Computed values

Crystal	Symmetry	Case	Theory	Result
Au6ScZr	No. 123	-	optB88-vdW	density of states within about 0.2 eV of the Fermi level 0.930 states/eV per atom
Ge2Ir2Th	No. 129	-	r2SCAN meta-GGA	shear modulus 69.6 GPa; Poisson ratio 0.34; density 13.8 g/cm³; hydrostatic bulk modulus 189 GPa; universal anisotropy index 0.07; bulk over shear modulus 2.72
O8Pb2Ti3	No. 12	(100) facet, Pb-terminated, with O beneath	r2SCAN+rVV10	surface energy 0.29 J/m²
La4Se3Sn	No. 139	-	HISS	lowest optical phonon at the zone centre (negative if imaginary) 69.44 cm⁻¹
Ba9Ge4O	No. 87	-	r2SCAN meta-GGA	vibrational free energy (50 K) 14 meV/atom; vibrational free energy (100 K) 5 meV/atom; vibrational free energy (200 K) -29 meV/atom; vibrational free energy (298 K) -75 meV/atom; vibrational free energy (600 K) -261 meV/atom; vibrational free energy (1000 K) -567 meV/atom
O3Rb3Tc	No. 63	-	r2SCAN shifted to the HSE06 gap	refractive index at long wavelengths 1.83; electronic permittivity 3.36; refractive index at 589 nm 1.90; birefringence at long wavelengths 0.076; birefringence at 589 nm 0.119; Abbe number 17
IrNiY2Zn	No. 44	-	r2SCAN meta-GGA	states at Fermi level with spin-orbit coupling 0.52 per eV per atom; cohesive energy with spin-orbit coupling 4.76 eV/atom
Co8CuY3	No. 160	-	r2SCAN meta-GGA	nearest neighbours (Co–Co) 2.43 Å; nearest neighbours (Co–Cu) 2.74 Å; nearest neighbours (Y–Co) 2.75 Å
ScMg2Zr	P4mm	-	r2SCAN meta-GGA	width of hyperbolic range 0.00 eV; mean interband ε2 from 800 to 2500 nm 43
Ag2S3SeSiSr	No. 1	-	r2SCAN meta-GGA	volume 22.8 Å³ per atom
BaNi2F8	C2	-	r2SCAN+U	effective density of valence states at 300 K 7.8e+19 per cm³; distance to the next valence band of its spin 0.65 eV; distance to the valence top of the other spin 0.60 eV
AgAuLaMg	No. 216	-	r2SCAN meta-GGA	permittivity at 633 nm (ε1) -9.0; permittivity at 633 nm (ε2) 9.2
Sc3Pt2CuIn3	P-62m	-	r2SCAN meta-GGA	nearest neighbours (Cu–In) 2.63 Å; nearest neighbours (Pt–In) 2.83 Å; nearest neighbours (Sc–Pt) 2.87 Å
weberite-type Ho3O7Ta	-	temperature: 300 K	r2SCAN meta-GGA	median free path (heat carriers) 26 nm; median speed (heat carriers) 2.6 km/s; median lifetime (heat carriers) 10 ps
BiK3Np2Se6	No. 12	-	r2SCAN+rVV10	mean electron effective mass 4.10 electron masses
Cs3AcO3	Imma	-	r2SCAN+rVV10	electrons per atom (filled shells, Cs 5p) 5.9; band centre from the valence band top (filled shells, Cs 5p) -8.72 eV; electrons per atom (filled shells, Ac 6d) 1.3; band centre from the valence band top (filled shells, Ac 6d) -1.56 eV; electrons per atom (filled shells, Ac 5f) 0.5; band centre from the valence band top (filled shells, Ac 5f) -1.56 eV